Calculated properties

formula & symmetry & theory & result \\
\hline
TaMo & P4/nmm & DFT-r2SCAN & volume of the unit cell 133.4 Å³; number of atoms in the cell 8 \\
TiSe2 & Pbcn & DFT-PBEsol & volume of the conventional unit cell (12 atoms) 251.9 Å³ \\
ilmenite AgSbO3 & - & r2SCANh & unit cell volume (hexagonal axes, Z = 6) 411.3 Å³; volume per atom 13.71 Å³ \\
Ni3Co & P63/mmc & DFT-PBEsol & conventional cell volume 83.16 Å³; number of formula units Z 2 \\
CdTe & - & MACE-MPA-0 (machine-learned potential) & conventional cell volume 294.6 Å³; number of atoms in the cell 8 \\
Cu2ThSb2 & P-3m1 & DFT-HSE06 & cell volume V 118.6 Å³; number of formula units Z 1 \\
GeTi2O6 & C222 & rigid-ion Morse (force field) & unit-cell volume (18 atoms) 332.5 Å³ \\
Fe2RuPb & Fm-3m & DFT-PBEsol & unit cell volume (Z = 4) 231.7 Å³ \\
MgPb2Sn3Te5Se & Cm & DFT-PBEsol & unit cell volume 728.5 Å³; number of atoms in the cell 24 \\
Rb3TaS4 & Pnma & r2SCAN+rVV10 & conventional cell volume 1007 Å³; number of formula units Z 4; volume per atom 31.47 Å³ \\
Pt & Fm-3m & optB88-vdW & cell volume (4 atoms) 63.24 Å³; volume per atom 15.81 Å³ \\
YSc5In4 & P4/mmm & DFT-r2SCAN & cell volume V (10 atoms) 236.5 Å³ \\
Mn2As2O7 & C2 & r2SCAN+U & unit-cell volume (Z = 2) 279.8 Å³ \\
ScGa4AlAs6 & P3m1 & PET-OMAD-S (machine-learned potential) & volume of the conventional unit cell 282.5 Å³; number of atoms in the cell 12; volume per atom 23.54 Å³ \\
Ti3Ni & P63/mmc & MEAM (force field) & unit-cell volume 122.8 Å³; number of atoms in the cell 8; volume per atom 15.34 Å³ \\
Al4PSb3 & I-42m & DFT-PBEsol & volume of the unit cell (16 atoms) 426.9 Å³ \\